Simulation summary

GGA-PBEsol run on YNi2Ga5 (Immm) finished: cell volume per atom = 16 Å^3/atom
r²SCAN+rVV10 run on antiperovskite AlLa3N finished: per-atom electron population of the occupied La(5d) states = 1.9, centre of gravity of the occupied La 5d states with respect to the Fermi energy = -1.69 eV, per-atom electron population of the occupied La(4f) states = 0.2, centre of gravity of the occupied La 4f states with respect to the Fermi energy = -1.89 eV, per-atom electron population of the occupied Al(3p) states = 2.2, centre of gravity of the occupied Al 3p states with respect to the Fermi energy = -1.07 eV